DFT results

Cr1 O6 Pd1 Sn1 (space group P4_2nm)
functional: r²SCAN and PBEsol+U
electronic permittivity: 13.3
ionic permittivity: 11.7
refractive index: 3.64
birefringence: 0.309
reflectance below the gap: 0.324
electronic polarisability: 18.5 Å³ per formula unit

Mg2ScSbO6 (space group R3)
functional: HSE
computed band gap: 5.71 eV

In2 Nb1 Zn1 (space group P4/mmm)
functional: MACE-MPA-0 (machine-learned potential)
volume: 18.8 Å³ per atom

YCoAl2 (space group Cmcm)
functional: r²SCAN
interband ε2 (0.5 eV): 48
interband ε2 (0.75 eV): 37
interband ε2 (1 eV): 26
interband ε2 (1.25 eV): 20
interband ε2 (1.5 eV): 20
interband ε2 (2 eV): 18